DFT results

We ran r²SCAN on Sc3CrC4 (Immm) and found that its total magnetic moment per formula unit is 0.00 μB.